DFT results

[PET-OMat-S (machine-learned potential)] AuAg2Ga [P-6m2]: C44 = 24.90 GPa, Poisson's ratio (Voigt–Reuss–Hill average) = 0.385, polycrystalline longitudinal sound velocity = 3.205 km s⁻¹, S-wave velocity of the polycrystalline material = 1.385 km s⁻¹, Debye temperature from elastic wave velocities = 178.7 K
[PET-OMat-S (machine-learned potential)] CaCP₂ [R-3m]: C44 = 3.28 GPa, Poisson's ratio (Voigt–Reuss–Hill average) = 0.403, polycrystalline longitudinal sound velocity = 4.648 km s⁻¹, S-wave velocity of the polycrystalline material = 1.870 km s⁻¹, Debye temperature from elastic wave velocities = 209.0 K
[PET-OMat-S (machine-learned potential)] MoPdSi₂ [P4/mmm]: C44 = 15.80 GPa, Poisson's ratio (Voigt–Reuss–Hill average) = 0.409, polycrystalline longitudinal sound velocity = 5.314 km s⁻¹, S-wave velocity of the polycrystalline material = 2.084 km s⁻¹, Debye temperature from elastic wave velocities = 290.6 K
[PBEsol] B2 PdIn: C44 = 56.18 GPa, Poisson's ratio (Voigt–Reuss–Hill average) = 0.386, polycrystalline longitudinal sound velocity = 4.106 km s⁻¹, S-wave velocity of the polycrystalline material = 1.768 km s⁻¹, Debye temperature from elastic wave velocities = 230.6 K
[PBEsol] SrZnSbF [P4/nmm]: C44 = 2.79 GPa, Poisson's ratio (Voigt–Reuss–Hill average) = 0.403
[PBEsol] Ga₂PN [P-4m2]: C44 = 84.31 GPa, Poisson's ratio (Voigt–Reuss–Hill average) = 0.264, Vickers hardness predicted by an empirical model = 10.02 GPa, polycrystalline longitudinal sound velocity = 6.442 km s⁻¹, S-wave velocity of the polycrystalline material = 3.650 km s⁻¹, Debye temperature from elastic wave velocities = 486.0 K
[MACE-MPA-0 (machine-learned potential)] Zn₃SSe₂ [I-4m2]: C44 = 39.48 GPa, Poisson's ratio (Voigt–Reuss–Hill average) = 0.300, polycrystalline longitudinal sound velocity = 4.549 km s⁻¹, S-wave velocity of the polycrystalline material = 2.430 km s⁻¹, Debye temperature from elastic wave velocities = 286.1 K
[PET-MAD-S 1.6 (machine-learned potential)] VWCS [R3m]: C44 = 90.92 GPa, Poisson's ratio (Voigt–Reuss–Hill average) = 0.324, polycrystalline longitudinal sound velocity = 5.396 km s⁻¹, S-wave velocity of the polycrystalline material = 2.754 km s⁻¹, Debye temperature from elastic wave velocities = 395.5 K
[Stillinger-Weber (force field)] CdHgSeTe [P3m1]: C44 = 17.76 GPa, Poisson's ratio (Voigt–Reuss–Hill average) = 0.317, polycrystalline longitudinal sound velocity = 3.226 km s⁻¹, S-wave velocity of the polycrystalline material = 1.671 km s⁻¹, Debye temperature from elastic wave velocities = 177.5 K
[PET-OMat-S (machine-learned potential)] LiBeSb [P4/nmm]: C44 = 20.34 GPa, Poisson's ratio (Voigt–Reuss–Hill average) = 0.293, polycrystalline longitudinal sound velocity = 3.833 km s⁻¹, S-wave velocity of the polycrystalline material = 2.074 km s⁻¹, Debye temperature from elastic wave velocities = 263.1 K
[EAM (force field)] Al2AgCu [P-6m2] (remark: doubtful: it relaxed to a cell whose proportions differ from the given one's by over 8%): C44 = 22.54 GPa, Poisson's ratio (Voigt–Reuss–Hill average) = 0.369, polycrystalline longitudinal sound velocity = 4.934 km s⁻¹, S-wave velocity of the polycrystalline material = 2.248 km s⁻¹, Debye temperature from elastic wave velocities = 302.0 K
[PBEsol] Mo3Ni [Pm-3m]: C44 = 148.8 GPa, Poisson's ratio (Voigt–Reuss–Hill average) = 0.351, polycrystalline longitudinal sound velocity = 6.080 km s⁻¹, S-wave velocity of the polycrystalline material = 2.910 km s⁻¹, Debye temperature from elastic wave velocities = 404.0 K
[optB86b-vdW] B2 PdCu [Pm-3m]: C44 = 95.93 GPa, ħω_p (directional average) = 5.834 eV, ⟨ρλ⟩ (orientational average) = 9.368 10⁻¹⁶ Ω m², Poisson's ratio (Voigt–Reuss–Hill average) = 0.366
[PBE] face-centered cubic Ti: C44 = 57.78 GPa
[r2SCAN] B2 CaPd: C44 = 26.85 GPa, ħω_p (directional average) = 4.801 eV, ⟨ρλ⟩ (orientational average) = 17.16 10⁻¹⁶ Ω m², Poisson's ratio (Voigt–Reuss–Hill average) = 0.341, polycrystalline longitudinal sound velocity = 3.981 km s⁻¹, S-wave velocity of the polycrystalline material = 1.956 km s⁻¹
[PBEsol] AgTlSe₂ [I-42d]: C44 = 19.00 GPa, Poisson's ratio (Voigt–Reuss–Hill average) = 0.381, polycrystalline longitudinal sound velocity = 3.120 km s⁻¹, S-wave velocity of the polycrystalline material = 1.366 km s⁻¹, Debye temperature from elastic wave velocities = 150.5 K